| crystal | space group | case | functional | result |
|---|---|---|---|---|
| Eu7Cl2F12 | P-6 | - | r²SCAN | 50 K vibrational entropy 67 J/(mol K); 100 K vibrational entropy 214 J/(mol K); 200 K vibrational entropy 475 J/(mol K); 298 K vibrational entropy 657 J/(mol K); 600 K vibrational entropy 1008 J/(mol K); 1000 K vibrational entropy 1273 J/(mol K) |
| Pu4Cl5F4 | I4/m | - | r2SCAN+U | energy above the ground-state hull 0.0 meV/atom; electronic density of states at the Fermi level N(E_F) 0.86 per eV per atom; unrenormalized Sommerfeld coefficient γ_0 26.3 mJ/(mol K²); volumetric mass density 7.89 g/cc; DOS(E_F) (with SOC) 0.89 per eV per atom |
| Ti2Pt3Zn | C2/m | (100)-oriented surface, 4.1 Å film | PBEsol+DMFT | linear specific heat coefficient γ 15.798 mJ/(mol K²) |
| Mg2Pd5Au | I4/mmm | - | r²SCAN | energy above the ground-state hull 13 meV/atom; atomisation energy per atom 3.91 eV per atom; electronic density of states at the Fermi level N(E_F) 0.81 per eV per atom; unrenormalized Sommerfeld coefficient γ_0 15.28 mJ/(mol K²); volumetric mass density 10.41 g/cc; formation energy per atom including spin-orbit coupling -0.495 eV per atom |
| La2MgPt4Sn3 | P-4m2 | - | r²SCAN | energy above the ground-state hull 44 meV/atom; atomisation energy per atom 5.19 eV per atom; electronic density of states at the Fermi level N(E_F) 0.48 per eV per atom; unrenormalized Sommerfeld coefficient γ_0 11.3 mJ/(mol K²); volumetric mass density 10.65 g/cc; formation energy per atom including spin-orbit coupling -0.955 eV per atom |
| MnNi14Al | P4/mmm | - | r²SCAN | energy above the ground-state hull 23 meV/atom; atomisation energy per atom 4.63 eV per atom; electronic density of states at the Fermi level N(E_F) 1.13 per eV per atom; unrenormalized Sommerfeld coefficient γ_0 42.6 mJ/(mol K²); volumetric mass density 8.67 g/cc |
| PbGeSi2O8 | Immm | - | r²SCAN | softest optical mode frequency at q = 0 (negative if unstable) 102.1 cm⁻¹; directionally averaged linear coefficient of thermal expansion (CTE) at 300 K 6.301 ppm/°C; mean Gruneisen parameter ⟨γ⟩ (300 K) 1.539; molar heat capacity at constant pressure and 300 K 203.4 J/(mol K); standard entropy at 298.15 K 168.5 J/(mol K) |
| YZn2Sn2 | Cmcm | - | r²SCAN | energy above the ground-state hull 54 meV/atom; atomisation energy per atom 3.09 eV per atom; electronic density of states at the Fermi level N(E_F) 0.26 per eV per atom; unrenormalized Sommerfeld coefficient γ_0 3.05 mJ/(mol K²); volumetric mass density 7.14 g/cc; formation energy per atom including spin-orbit coupling -0.374 eV per atom |
| Y4PdZn2Al | R-3m | - | r²SCAN | energy above the ground-state hull 16 meV/atom; atomisation energy per atom 3.92 eV per atom; electronic density of states at the Fermi level N(E_F) 0.56 per eV per atom; unrenormalized Sommerfeld coefficient γ_0 10.64 mJ/(mol K²); volumetric mass density 5.71 g/cc |
| Sr2Pd | C2/m | - | r2SCAN+rVV10 | energy above the ground-state hull 14 meV/atom; atomisation energy per atom 3.20 eV per atom; electronic density of states at the Fermi level N(E_F) 0.51 per eV per atom; unrenormalized Sommerfeld coefficient γ_0 3.57 mJ/(mol K²); volumetric mass density 4.38 g/cc |
| MnAuInTe3 | Cmcm | - | r2SCAN+rVV10 | energy above the ground-state hull 73 meV/atom; atomisation energy per atom 3.21 eV per atom; electronic density of states at the Fermi level N(E_F) 0.31 per eV per atom; unrenormalized Sommerfeld coefficient γ_0 4.44 mJ/(mol K²); volumetric mass density 7.87 g/cc; formation energy per atom including spin-orbit coupling -0.304 eV per atom |
| Ba2PtTiO6 | Fm-3m | - | r²SCAN | constant-volume heat capacity at 50 K 33 J/(mol K); constant-volume heat capacity at 100 K 92 J/(mol K); constant-volume heat capacity at 200 K 168 J/(mol K); constant-volume heat capacity at 298 K 202 J/(mol K); constant-volume heat capacity at 600 K 235 J/(mol K); constant-volume heat capacity at 1000 K 244 J/(mol K) |